Computed values

Formula	Space group	Theory	Absolute value of eQV_zz/h at the zinc nucleus [MHz]	Highest nuclear quadrupole resonance frequency of zinc [MHz]	Electric field gradient V_zz at C [×10²¹ V/m²]	C-site field-gradient asymmetry parameter	Electric field gradient V_zz at S [×10²¹ V/m²]	S-site field-gradient asymmetry parameter
C₂H₈N₂S₂Zn₂	Pbca, #61	r2SCAN+rVV10	6.01	1.77	2.45	0.32	-3.08	0.60